Calculated properties

compound	space group	theory	Re εr at 633 nm wavelength	ε″(633 nm)
zirconium iridium germanide ZrIrGe₂	Immm	r²SCAN	12	20